PaON in Pnma
functional: DFT-r2SCAN
electron density of states mass: 5.9 m_e
effective density of conduction states at 300 K: 3.6e+20 per cm³
distance to the next conduction band: 0.00 eV
hole mass: 1.4 m_e
hole density of states mass: 2.7 m_e
effective density of valence states at 300 K: 1.1e+20 per cm³

Li10B14O25Br2 in F23
functional: DFT-r2SCAN
electron density of states mass: 1.7 m_e
effective density of conduction states at 300 K: 5.3e+19 per cm³
distance to the next conduction band: 0.94 eV
hole mass: 30 m_e
hole density of states mass: 21 m_e
effective density of valence states at 300 K: 2.3e+21 per cm³

ZnF6 in P-1
functional: r²SCAN+rVV10
electron density of states mass: 2.9 m_e
effective density of conduction states at 300 K: 1.3e+20 per cm³
distance to the next conduction band: 0.48 eV
hole mass: 3.2 m_e
hole density of states mass: 15 m_e
effective density of valence states at 300 K: 1.4e+21 per cm³

NaRaRhF6 in P312
functional: DFT-r2SCAN
electron density of states mass: 16 m_e
effective density of conduction states at 300 K: 1.6e+21 per cm³
distance to the next conduction band: 0.02 eV
hole mass: 39 m_e
hole density of states mass: 39 m_e
effective density of valence states at 300 K: 6.1e+21 per cm³

cubic double perovskite Sr2InSbO6
functional: DFT-r2SCAN
electron density of states mass: 0.24 m_e
effective density of conduction states at 300 K: 3e+18 per cm³
distance to the next conduction band: 3.55 eV
hole mass: 2.0 m_e
hole density of states mass: 5.7 m_e
effective density of valence states at 300 K: 3.4e+20 per cm³

NaGe2N3 in Cmc21
functional: DFT-r2SCAN
electron density of states mass: 0.28 m_e
effective density of conduction states at 300 K: 3.8e+18 per cm³
distance to the next conduction band: 1.82 eV
hole mass: 2.3 m_e
hole density of states mass: 8.1 m_e
effective density of valence states at 300 K: 5.8e+20 per cm³

KAuCl2 in R-3m
functional: r²SCAN+rVV10
electron density of states mass: 0.77 m_e
effective density of conduction states at 300 K: 1.7e+19 per cm³
distance to the next conduction band: 2.87 eV
hole mass: 3.9 m_e
hole density of states mass: 7.4 m_e
effective density of valence states at 300 K: 5.1e+20 per cm³

BaGe4O9 in P321
functional: DFT-r2SCAN
electron density of states mass: 0.39 m_e
effective density of conduction states at 300 K: 6e+18 per cm³
distance to the next conduction band: 1.54 eV
hole mass: 4.9 m_e
hole density of states mass: 12 m_e
effective density of valence states at 300 K: 1e+21 per cm³

Na3U4O12 in R-3
functional: r²SCAN+U
electron density of states mass: 30 m_e
effective density of conduction states at 300 K: 4.2e+21 per cm³
distance to the next conduction band of its spin: 0.03 eV
hole density of states mass: 49 m_e
effective density of valence states at 300 K: 8.6e+21 per cm³
distance to the next valence band of its spin: 0.00 eV

CsRbK2Sb2O5 in Cm
functional: DFT-r2SCAN
electron density of states mass: 1.6 m_e
effective density of conduction states at 300 K: 5.2e+19 per cm³
distance to the next conduction band: 0.15 eV
hole mass: 3.9 m_e
hole density of states mass: 5.2 m_e
effective density of valence states at 300 K: 3e+20 per cm³

Cs2LiAuCl6 in I4/mmm
functional: r²SCAN+rVV10
electron density of states mass: 5.1 m_e
effective density of conduction states at 300 K: 2.9e+20 per cm³
distance to the next conduction band: 4.30 eV
hole mass: 2.9 m_e
hole density of states mass: 4.7 m_e
effective density of valence states at 300 K: 2.5e+20 per cm³

KBe2H5 in C2
functional: DFT-r2SCAN
electron density of states mass: 2.1 m_e
effective density of conduction states at 300 K: 7.5e+19 per cm³
distance to the next conduction band: 0.59 eV
hole mass: 1.1 m_e
hole density of states mass: 1.1 m_e
effective density of valence states at 300 K: 3.1e+19 per cm³